{"compound": "amorphous O-In-Ga-Zn (14.3 at.% In, 14.3 at.% Ga and 14.3 at.% Zn, balance O)", "system": "point defect C_i, mean across sites", "method": "hybrid DFT (HSE06)", "remark": "this method missed its lab check; a learned potential made the glass; only 1 of 6 sites gave a value", "ε_vert(+1→+2) − E_VBM [eV]": 0.45, "vertical CTL (+1 → +2) depth from the CBM [eV]": 2.25}
{"compound": "IrRhSr6", "space_group": "Amm2", "method": "r²SCAN+rVV10", "Sr 4d partial density of states at the Fermi level per eV per Sr atom": 0.51, "Rh 4d partial density of states at the Fermi level per eV per Rh atom": 0.31, "Ir 5d partial density of states at the Fermi level per eV per Ir atom": 0.29}
{"compound": "Pb4Cd4Se2Te3S3", "space_group": "Pm", "method": "DFT-PBEsol", "remark": "doubtful: the cells may differ in a second way, such as a distortion that only some of them made, so their differences needn't come from the stated change", "mean atomic volume [Å3/atom]": 28.1}
{"compound": "Zn3NCl2I", "space_group": "Pm", "method": "rVV10", "E_form [eV/atom]": -0.75}
{"compound": "Li2VF4", "space_group": "Imma", "method": "r²SCAN+U", "MFA critical temperature T_c [K]": 301, "Curie-Weiss temperature θ_CW [K]": -308, "energy width of the spin-wave spectrum [meV]": 51, "maximum magnon velocity [km s⁻¹]": 23, "magnon velocity (minimum) [km s⁻¹]": 1.1}
{"compound": "Au5PtMnFe", "space_group": "Pmm2", "method": "DFT (r2SCAN)", "E_form [eV/atom]": -0.08}
{"compound": "AgBaN", "space_group": "C2/m", "method": "r²SCAN+rVV10", "reflectance at 450 nm [%]": 43, "reflectance at 550 nm [%]": 47, "reflectance at 633 nm [%]": 41, "reflectance at 650 nm [%]": 40}
{"compound": "ordered CdSiAs1.5P0.5", "space_group": "C2", "method": "hybrid DFT (HSE06)", "calculated E_g [eV]": 1.72}